{"compound": "C26H30O10", "space_group": "P-1", "method": "r2SCAN+rVV10", "unit cell volume (66 atoms) [Å³]": 565.0}
{"compound": "Na2YScSeS3", "space_group": "Pm, monoclinic", "method": "DFT-PBEsol", "unit cell volume [Å³]": 172.7, "number of formula units Z": 1}
{"compound": "W7Ta", "space_group": "P-4m2, tetragonal", "method": "PET-OMat-S (machine-learned potential)", "unit cell volume (8 atoms) [Å³]": 133.3, "volume per atom [Å³]": 16.66}
{"compound": "CrVI3Cl", "space_group": "C2/c", "method": "r2SCAN+U+rVV10", "unit cell volume (Z = 4) [Å³]": 735.4}